According to PW91, VLaN2F2 (space group Imma) has a volume of the unit cell of 401.6 Å³ and a number of formula units Z of 4.